Computed values

According to r2SCAN+DMFT at 600 K with a fixed double counting, full-Heusler Co2TiSi (double counting: fixed, kelvin: 600) has a magnetic ions' share of the states at the poorer edge of the gap by DMFT, taken as 0 if there is no gap or a wide band sets it of 0.00 %.
At the r2SCAN level, TiTa2P (space group Cmcm) shows a bulk modulus of 197 GPa.
According to PBEsol, monoclinic cadmium aluminum gallium telluride (Cd2Al3GaTe8) (space group C2) (keeping the Mg2Al3GaTe8 lattice) has a mean electron mass of 0.41 m_e.
According to r2SCAN with HSE06 band edges, a N dopant on an O site in orthorhombic barium strontium oxide (Ba2SrO3) (space group Immm) (Wyckoff position 2d (0.5, 0, 0.5)) has a unpaired electrons (charge +1) of 0.00, a unpaired electrons (charge 0) of 1 and a unpaired electrons (charge -1) of 0.00.
At the r2SCAN level, Ba4Sn5Ge2 (space group P2/m) shows a mean Bader basin volume (Ba) of 30.2 Å³, a mean Bader basin volume (Sn) of 38.5 Å³ and a mean Bader basin volume (Ge) of 30.6 Å³.
At the r2SCAN+SOC level, CsMn(SeO4)2 (space group C2/m) shows a magnetic anisotropy constant of 0.58 MJ/m³ and a magnetic anisotropy energy of 0.75 meV per magnetic atom.
According to r2SCAN, Ba3LaNb3O12 (space group R3m) has an electrons per atom (filled shells, Ba 5p) of 5.9, a band centre from the valence band top (filled shells, Ba 5p) of -10.04 eV, an electrons per atom (filled shells, La 5d) of 1.1, a band centre from the valence band top (filled shells, La 5d) of -2.58 eV, an electrons per atom (filled shells, La 4f) of 0.2 and a band centre from the valence band top (filled shells, La 4f) of -1.69 eV.
According to r2SCAN, tetragonal MnFe intermetallic (space group P4/nmm) has a reflectance (450 nm) of 56 %, a reflectance (550 nm) of 58 %, a reflectance (633 nm) of 57 % and a reflectance (650 nm) of 57 %.
At the r2SCAN shifted to the HSE06 gap level, monoclinic Pu(OH)2Br (space group P2_1/m) shows a refractive index at long wavelengths of 1.88, an electronic permittivity of 3.55, a refractive index at 589 nm of 1.92, a birefringence at long wavelengths of 0.063, a birefringence at 589 nm of 0.070 and a Abbe number of 38.
According to r2SCAN, rhombohedral platinum gold arsenide (Pt3AuAs8) (space group R-3) has an elastic constant (C11) of 225 GPa, an elastic constant (C12) of 84.6 GPa, an elastic constant (C13) of 96.0 GPa, an elastic constant (C33) of 226 GPa, an elastic constant (C44) of 89.2 GPa and an elastic constant (C14) of 25.4 GPa.
According to r2SCAN, a (001)-oriented tetragonal ordered Mg0.5Zn1.5Hf surface (space group P4/mmm) (top layer Mg, then Zn) has a work function of 3.54 eV.
At the r2SCAN level, tetragonal Sc5Cu4Au intermetallic (space group P4/mmm) shows a wavelength (dip in reflectance) of 470 nm and a reflectance (dip in reflectance) of 26 %.